Simulation summary

Ta3Mo3BeSn2 in P-62m | r2SCAN | average volume per atom: 16.9 Å3/atom
TiBeGe in P4/nmm, No. 129 | r2SCAN | density: 5.38 g/cm^3 | energy of cohesion: 4.54 eV per atom | density of states at the Fermi level: 0.31 per eV per atom
Li5TlB4 in Pmm2 | r2SCAN | average volume per atom: 13.1 Å3/atom
MgZnCd2O4 in P-4m2, No. 115, superlattice with 1/1 periodicity | PBE | CBM effective mass: 0.13 m_e
RaBa2O2Te in Immm, No. 71 | r2SCAN | net magnetic moment μ: 0.00 μB/atom
KYOsH6 in F-43m, No. 216 | r2SCAN | theoretical E_g (direct): 2.99 eV
MgCuO2 in P-4m2, No. 115 | HSEsol | maximum local spin moment: 0.705 Bohr magnetons
ReAlSi in P4/mmm, No. 123 | r2SCAN | heat of formation: -0.45 eV per atom